Within OFR2, Cs2NbCl4I2 (I4/mmm) is found to have a mean density of states in a window of roughly ±0.2 eV centred on EF of 1.203 states/eV per atom. Within r²SCAN+SOC, the Zr-Pt-Ag compound ZrPt2Ag (P4/mmm, #123) is found to have a mean density of states in a window of roughly ±0.2 eV centred on EF of 0.271 states/eV per atom and a mean Fermi speed of 6.809 10⁵ m/s. Within r²SCAN+D3(BJ)-ATM, the (110) surface plane of Sc5As4Se (I4/m, #87) (6.0-Å-thick slab) is found to have a mean density of states in a window of roughly ±0.2 eV centred on EF of 0.386 states/eV per atom. Within DFT (LDA), the Ba-Au compound BaAu2 (P6/mmm, #191) is found to have a mean density of states in a window of roughly ±0.2 eV centred on EF of 0.323 states/eV per atom, a G_VRH of 19.59 GPa, a Young's modulus (Voigt–Reuss–Hill average) of 52.96 GPa, an elastic stiffness coefficient c11 of 116.0 GPa, an elastic stiffness coefficient c12 of 84.83 GPa and an elastic stiffness coefficient c13 of 40.31 GPa. Within hybrid DFT (HSE06), the La-Au-Al compound La2AuAl7 (P4mm, #99) (remark: doubtful: the average over energy may be far from the value at the Fermi level itself, and can even change the other way) is found to have a mean density of states in a window of roughly ±0.2 eV centred on EF of 0.298 states/eV per atom. Within DFT-PBEsol, the Ir-Ru-Ag compound IrRu4Ag3 (P3m1, #156) is found to have a mean density of states in a window of roughly ±0.2 eV centred on EF of 0.715 states/eV per atom. the scandium indium phosphide Sc2InP (R-3m, #166) was studied in DFT (LDA), where its mean density of states in a window of roughly ±0.2 eV centred on EF equals 0.571 states/eV per atom and its mean Fermi speed equals 4.188 10⁵ m/s. Within r²SCAN+SOC, the (11-20) surface plane of Ti2CAs (R-3m, #166) (4.8-Å-thick slab) is found to have a mean density of states in a window of roughly ±0.2 eV centred on EF of 0.499 states/eV per atom. the bismuth telluride BiTe3 (P4/mmm, #123) was studied in DFT-PBEsol (remark: doubtful), where its mean density of states in a window of roughly ±0.2 eV centred on EF equals 0.551 states/eV per atom. Within DFT (LDA), InBi (indium monobismuthide) (P-6m2, #187) (ε_[0001] = -2%, uniaxial) (remark: doubtful: the k-mesh, or the interpolation on it, may be too coarse) is found to have a mean density of states in a window of roughly ±0.2 eV centred on EF of 0.559 states/eV per atom. Within GAM, Zn2Hg3S2Te3 (Imm2) (at 6 GPa) is found to have a mean density of states in a window of roughly ±0.2 eV centred on EF of 0.379 states/eV per atom. Within vdW-DF-cx, hexagonal tantalum diboride is found to have a mean density of states in a window of roughly ±0.2 eV centred on EF of 0.344 states/eV per atom and a mean Fermi speed of 8.684 10⁵ m/s.